First-principles data

compound	space group	theory	remark	result
MgZn3Si4N8	P1	PET-MAD-S 1.6 (machine-learned potential)	-	cell volume V 165.8 Å³; number of formula units Z 1
BaRh2In	R-3m	PET-OMat-S (machine-learned potential)	-	cell volume V (hexagonal axes, 12 atoms) 320.7 Å³
BaHfS3	Pnma	r2SCAN	-	cell volume V (20 atoms) 488.8 Å³
TiSe2	Pnma	r2SCAN	doubtful: it relaxed to a cell whose proportions differ from the given one's by over 8%	cell volume V (12 atoms) 231.1 Å³
Ba2IrScO6	Fm-3m	PBEsol	-	cell volume V 531.7 Å³; number of atoms in the cell 40
Na2LiP	P6_3/mmc	vdW-DF3-opt1	-	cell volume V (Z = 2) 158.3 Å³
In3GaN2As2	Cmm2	PET-OMat-S (machine-learned potential)	-	cell volume V 332.5 Å³; number of formula units Z 2; volume per atom 20.78 Å³
NiAs-type CrTe	-	PBE	not the ground state	cell volume V (4 atoms) 88.13 Å³
rock-salt CsBr	Fm-3m	PBEsol	-	cell volume V (Z = 4) 373.0 Å³
Ag3Bi2SbSe6	P-3m1	r2SCAN	-	cell volume V 293.4 Å³; number of formula units Z 1
Nb3TiRh2	P4mm	PBEsol	-	cell volume V 96.05 Å³; number of formula units Z 1
B2 SmRh	-	r2SCAN	-	cell volume V 42.35 Å³; number of atoms in the cell 2
HfZr2N4	Cmcm	r2SCAN	-	cell volume V (Z = 4) 340.2 Å³
Ti2CN	Pmmn	r2SCAN	-	cell volume V (8 atoms) 78.72 Å³; volume per atom 9.840 Å³
KIF4	I4/mcm	r2SCAN	-	cell volume V 451.5 Å³; number of formula units Z 4
Nb2W2S5Te2Se	Pm	PBE+D3(BJ)	-	cell volume V 242.8 Å³; number of formula units Z 1
InP	I4/m	SOGGA	-	cell volume V 330.3 Å³; number of formula units Z 8
AgTlBr2Cl2	Cm	r2SCAN+D3(BJ)	-	cell volume V (12 atoms) 327.2 Å³
Pd3Ir3GeSi2	P-6	PBEsol	-	cell volume V 127.9 Å³; number of formula units Z 1
Pt6ZnSb	Fm-3m	PET-OMat-S (machine-learned potential)	-	cell volume V (Z = 4) 512.2 Å³
Mg3Zn3Se5Te	P3m1	PET-OMat-S+D3(BJ) (machine-learned potential)	-	cell volume V (Z = 1) 302.7 Å³; volume per atom 25.23 Å³
ZnTe	F-43m	RPBE	-	cell volume V 246.2 Å³; number of atoms in the cell 8; volume per atom 30.78 Å³
Li4S3O	P3m1	MACE-MPA-0 (machine-learned potential)	-	cell volume V 116.1 Å³; number of atoms in the cell 8
Zr6ZnBi2	P-62m	LDA	-	cell volume V (Z = 1) 194.8 Å³; volume per atom 21.64 Å³